We ran r2SCANh on tin arsenide (SnAs) in Pbam and found that its cell volume V is 811.2 Å³, its number of atoms in the cell is 24 and its volume per atom is 33.80 Å³. When ZnGeSe in P3m1 is calculated with WC, the conventional cell volume is 57.13 Å³ and the number of formula units Z is 1. When Hf$_{3}$GeO$_{8}$ in P2/c is calculated with r2SCAN meta-GGA, the conventional cell volume is 257.5 Å³ and the number of formula units Z is 2. We ran DFT (PBEsol) on KPrH2 in P-3m1 and found that its volume of the conventional unit cell (Z = 1) is 69.70 Å³. We ran DFT (PBE) on scandium lutetium aluminum oxide (ScLuAl$_{2}$O$_{6}$) in P$\bar{3}$m1 and found that its unit-cell volume (10 atoms) is 109.2 Å³. We ran r2SCAN+rVV10 on C$_{20}$H$_{17}$GeN in P$\bar{1}$ and found that its volume of the unit cell (Z = 2) is 773.0 Å³. We ran DFT (PBEsol) on ordered BaHf$_{0.5}$Zr$_{0.5}$O$_{3}$ in Fm$\bar{3}$m and found that its unit-cell volume is 581.4 Å³, its number of atoms in the cell is 40 and its volume per atom is 14.54 Å³. We ran SevenNet-0 (machine-learned potential) on titanium cobalt nickel germanide (Ti$_{3}$Co$_{2}$NiGe$_{3}$) in Amm2 and found that its volume of the conventional unit cell (Z = 2) is 248.9 Å³ and its volume per atom is 13.83 Å³. When CaAuH in P4/nmm is calculated with HSE06 hybrid DFT, the volume of the conventional unit cell is 105.5 Å³ and the number of atoms in the cell is 6. We ran DFT (PBEsol) on LiGaSe2 in Pna21 and found that its unit cell volume (Z = 4) is 369.4 Å³. When ordered Cu$_{2}$Sn$_{0.25}$Si$_{0.75}$S$_{3}$ in P1 is calculated with B3LYP, the unit cell volume (24 atoms) is 467.5 Å³ and the volume per atom is 19.48 Å³. We ran rVV10 on Nd$_{4}$InSbS$_{9}$ in P4$_{3}$2$_{1}$2 and found that its cell volume V (Z = 8) is 2965 Å³.